DFT (r2SCAN) run on YGa3O6 in #13 finished: total spin moment = 0.00 μB per formula unit